Calculated properties

r2SCAN run on double perovskite Cs₂KInF₆ finished: net magnetization = 0.00 μB per atom
HSE06+SOC run on Ba₃Ga₂N₄ in Pnna, electron carriers finished: max. power factor/τ (T = 300 K) = 2.6 ×10¹⁰ W/(m K² s), max. power factor/τ (T = 600 K) = 6.9 ×10¹⁰ W/(m K² s), max. power factor/τ (T = 900 K) = 12 ×10¹⁰ W/(m K² s)